{"formula": "Gd2Ge2O7", "sg": "P41212", "xc": "BEEF-vdW", "unit cell volume [Å³]": 620.4, "number of formula units Z": 4}
{"formula": "SrTi2H6", "sg": "P21/c", "xc": "r2SCAN+rVV10", "unit cell volume [Å³]": 720.0, "number of atoms in the cell": 72, "volume per atom [Å³]": 10.00}
{"formula": "Ti4Ru", "sg": "R-3m", "xc": "SCAN", "volume of the unit cell (hexagonal axes, 15 atoms) [Å³]": 236.0}
{"formula": "GeSSe", "sg": "P3m1", "xc": "optB88-vdW", "cell volume (3 atoms) [Å³]": 66.37}
{"formula": "LaGaSe2", "sg": "Pmn21", "xc": "LAK", "cell volume (Z = 2) [Å³]": 213.1}
{"formula": "Tl3Ga3Se4Te2", "sg": "Cm", "xc": "rVV10", "unit cell volume [Å³]": 745.5, "number of formula units Z": 2}
{"formula": "ordered In0.5Ga0.5N", "sg": "P-4m2", "xc": "r2SCAN meta-GGA", "unit cell volume (4 atoms) [Å³]": 53.56}
{"formula": "cubic silver(I) phosphate", "xc": "HSEsol", "unit cell volume (16 atoms) [Å³]": 212.6, "volume per atom [Å³]": 13.29}
{"formula": "ordered Al0.5Ga0.5Sb", "sg": "P4/mmm", "xc": "GGA-PBEsol", "unit cell volume [Å³]": 92.31, "number of atoms in the cell": 4}
{"formula": "TaCrAlC", "sg": "P63mc", "xc": "r2SCAN meta-GGA", "conventional cell volume [Å³]": 101.4, "number of atoms in the cell": 8}
{"formula": "Ba2TaO4", "sg": "I4/mmm", "xc": "MACE-MPA-0 (machine-learned potential)", "unit cell volume (Z = 2) [Å³]": 236.5}
{"formula": "Ba2Ag2S2Se", "sg": "C2/m", "xc": "r2SCAN meta-GGA", "cell volume (Z = 2) [Å³]": 400.2}
{"formula": "AgAlO2 (silver aluminum oxide)", "sg": "R-3m", "xc": "GGA-PBEsol", "unit cell volume (hexagonal axes, 12 atoms) [Å³]": 124.5, "volume per atom [Å³]": 10.38}
{"formula": "Li7AmO6", "sg": "R3", "xc": "r2SCAN meta-GGA", "unit cell volume (hexagonal axes) [Å³]": 417.5, "number of formula units Z": 3, "volume per atom [Å³]": 9.940}
{"formula": "Ba2SbH", "sg": "P4/nmm", "xc": "GGA-PBEsol", "unit cell volume [Å³]": 246.3, "number of atoms in the cell": 8}
{"formula": "In2GaAl2N5", "sg": "I-4m2", "xc": "PET-OMAD-S (machine-learned potential)", "volume of the conventional unit cell (20 atoms) [Å³]": 250.3}
{"formula": "SC16 GaAs", "sg": "Pa-3", "xc": "DFT-LDA", "cell volume V [Å³]": 326.3, "number of atoms in the cell": 16}
{"formula": "ZrRuZnIn", "sg": "F-43m", "xc": "SevenNet-l3i5 (machine-learned potential)", "volume of the unit cell (16 atoms) [Å³]": 283.1}
{"formula": "ThSn2O6", "sg": "P-31m", "xc": "GGA-PBEsol", "unit-cell volume (Z = 1) [Å³]": 124.6}
{"formula": "Cd3Zn2S3Se2", "sg": "R3m", "xc": "GGA-PBEsol", "unit cell volume (hexagonal axes) [Å³]": 713.8, "number of formula units Z": 3}
{"formula": "AuAlGeSe4", "sg": "C2", "xc": "PET-MAD-S 1.6 (machine-learned potential)", "volume of the unit cell [Å³]": 348.1, "number of atoms in the cell": 14}
{"formula": "Ba3SrPBr5", "sg": "Imm2", "xc": "r2SCAN meta-GGA", "volume of the conventional unit cell (Z = 2) [Å³]": 762.1}
{"formula": "AlVO(BO3)", "sg": "P21/c", "xc": "r2SCAN+U", "conventional cell volume [Å³]": 511.3, "number of formula units Z": 8, "volume per atom [Å³]": 9.130}
{"formula": "Zn", "sg": "Fm-3m", "xc": "HSE06 hybrid DFT", "unit cell volume (4 atoms) [Å³]": 60.72}